tetragonal GeSbTi (space group P4/nmm) was studied in PBEsol+DMFT at 600 K with a fixed double counting, where its percentage of magnetic-ion-derived states at the poorer edge of the DMFT gap E_g, reported as 0 if E_g is zero or set by a wide band equals 0.00 % and its electronic heat capacity coefficient by DMFT equals 3.48 mJ/(mol K²).